First-principles data

* monoclinic Hf2Fe7 (C2/m): r²SCAN volume of the conventional unit cell 246.8 Å³, number of atoms in the cell 18
* Cu2BrCl (R-3m): r²SCAN volume of the conventional unit cell (hexagonal axes, 12 atoms) 213.5 Å³
* Sr2BiI (R-3m): DFT-LDA volume of the unit cell (hexagonal axes, Z = 3) 451.9 Å³
* monoclinic Zr3Cu4Al2 (C2/m): GGA-PBEsol volume of the unit cell 289.2 Å³, number of formula units Z 2
* cubic Mn2Sc2O7 (Fd-3m): r²SCAN unit-cell volume 878.2 Å³, number of atoms in the cell 88
* GdIn11Ge6Te35Se (P1): r²SCAN+rVV10 unit cell volume 1945 Å³, number of atoms in the cell 54
* cubic NaBaCdSb (P-43m): SevenNet-0 (machine-learned potential) conventional cell volume 543.8 Å³, number of atoms in the cell 16
* monoclinic In4AlN3P2 (Cm): HSE unit cell volume (20 atoms) 352.7 Å³
* orthorhombic CaY2Pd (Cmcm): r²SCAN unit cell volume 466.4 Å³, number of formula units Z 4
* orthorhombic Hg2ZnTe3 (Imm2): mBEEF conventional cell volume 392.3 Å³, number of formula units Z 2
* tetragonal NaBiF4 (I41/amd): HSE cell volume V 346.6 Å³, number of atoms in the cell 24
* orthorhombic NiCu2 (Cmcm): DFT-LDA cell volume V 126.6 Å³, number of atoms in the cell 12, volume per atom 10.55 Å³
* rhombohedral CsPbBr3 (R-3c): PET-MAD-S 1.6 (machine-learned potential) unit cell volume (hexagonal axes) 1227 Å³, number of formula units Z 6
* tetragonal BeP2 (I41/amd): HSE unit cell volume 186.2 Å³, number of formula units Z 4
* Ta (Fm-3m): optB86b-vdW unit cell volume (4 atoms) 74.02 Å³
* hexagonal Na2Se (P63/mmc): SevenNet-0 (machine-learned potential) conventional cell volume (Z = 2) 140.7 Å³, volume per atom 23.45 Å³